crystal & space group & case & functional & result \\
\hline
cubic Laves phase V$_{2}$Zr & - & fixed ZrMo$_{2}$ cell & DFT (PBE) & DOS within ~0.2 eV of E$_{F}$ 2.674 states/eV per atom \\
orthorhombic Al$_{2}$CoZr & Cmcm & - & r2SCAN meta-GGA & formation energy -0.54 eV per atom \\
hexagonal Re$_{2}$Eu & P6$_{3}$/mmc & - & r2SCAN meta-GGA & largest site-resolved magnetic moment 6.62 μB; saturation magnetic polarisation J$_{s}$ 1.39 T; unsigned degree of spin polarisation at E$_{F}$ 31 %; magnetic energy difference ΔE = E$_{other}$ − E$_{FM}$ (lowest-energy other order) 8 meV per magnetic atom \\
rhombohedral silver hexafluoroantimonate(V) & R$\bar{3}$ & - & r²SCAN+rVV10 & total magnetic moment per atom 0.00 μB/atom \\
rhombohedral BiCdSrH & R$\bar{3}$m & element: Sr & PBEsol, harmonic & PBEsol rms displacement of Sr along one axis at 298 K 0.153 Å \\
LaBO3 & R-3c & - & DFT (PBE) & formation energy -3.05 eV per atom \\
hexagonal AlBaSi & P$\bar{6}$m2 & fixed BaAlGe cell & PET-OMAD-S (machine-learned potential) & Hill-averaged shear modulus G$_{H}$ 33.64 GPa; Hill-averaged Young's modulus 79.76 GPa; stiffness matrix element C11 100.9 GPa; stiffness matrix element C12 26.88 GPa; stiffness matrix element C13 18.45 GPa; stiffness matrix element C33 63.08 GPa \\
rhombohedral Mn$_{5}$Ni$_{3}$O$_{12}$ & R3 & - & r²SCAN+U & calculated direct gap E$_{g}$^dir 0.94 eV \\